When bulk Ga0.5In0.5Sb (alloy, F-43m) is measured, the band gap is 0.43 eV. Within HSE03, the (110) surface of InGaSb2 [I-42d] (6.7 Å film) is found to have a theoretical minimum direct band gap of 0.875 eV.
monoclinic Ba2FeCuO4 [No. 12] (4.5 GPa) was studied in HISS, where its theoretical minimum direct band gap equals 3.616 eV and its highest spin moment of any atom equals 2.633 μB.
Within DD-r2SCANH, tetragonal Zn4SSe3 [No. 121] is found to have a theoretical minimum direct band gap of 3.034 eV.
Within r2SCAN+D3(BJ), rhombohedral Bi4Se3Te3 [No. 160] (using the Bi4S3Te3 cell parameters) is found to have a theoretical minimum direct band gap of 0.364 eV.
Al4As3Sb [R3m] (+2% uniaxial strain along [0001], other dimensions held) was studied in HSEsol, where its theoretical minimum direct band gap equals 1.268 eV and its harmonic mean of the directional hole effective masses equals 0.263 m0.
Within evGW0@r2SCAN, rhombohedral Sc3Al2N5 [No. 166] (under biaxial strain of +2% in the (0001) plane) is found to have a theoretical minimum direct band gap of 3.075 eV.
Within B3PW91, rhombohedral Zn2GaAl3O8 [No. 166] (under biaxial strain of +2.4% in the (0001) plane, other dimensions fixed) is found to have a theoretical minimum direct band gap of 5.365 eV.
rhombohedral YInS2 [No. 166] was studied in r2SCAN meta-GGA, where its theoretical minimum direct band gap equals 2.303 eV.
In experiments on unstrained AgAlSe2 (chalcopyrite, I-42d), the band gap is 2.55 eV. chalcopyrite silver aluminum selenide (+2% [001] uniaxial strain) was studied in B1WC, where its theoretical minimum direct band gap equals 2.207 eV, its energy relative to the unstrained structure equals 0.918 meV per atom and its uniaxial stress σ (positive in tension) equals 0.642 GPa.
monoclinic C2H12Ga2N2 [No. 14] (applied [001]–[010] shear of +0.75%) was studied in DD-r2SCANH, where its theoretical minimum direct band gap equals 7.866 eV.
Within HSE06 hybrid DFT, Ca4Al6O13 [I-43m] is found to have a theoretical minimum direct band gap of 5.561 eV.
rhombohedral KNbO3 [R3m] was studied in DSH, where its theoretical minimum direct band gap equals 5.658 eV.
Within DFT (PBEsol), trigonal K2AgCoH6(11-20) [No. 164] (11.2 Å thick film) is found to have a theoretical minimum direct band gap of 1.397 eV.
Within HSE06 hybrid DFT, monoclinic Cd2Hg2ZnSe5 [No. 8] is found to have a theoretical minimum direct band gap of 0.835 eV and a harmonic mean of the directional hole effective masses of 0.183 m0.
Cd5Mg2Te7 [R3m] (-0.8% uniaxial strain along [0001]) was studied in SCAN, where its theoretical minimum direct band gap equals 1.311 eV.
Within MS2, cubic VCoSi [No. 216] (under biaxial strain of +0.8% in the (001) plane) is found to have a theoretical minimum direct band gap of 1.380 eV.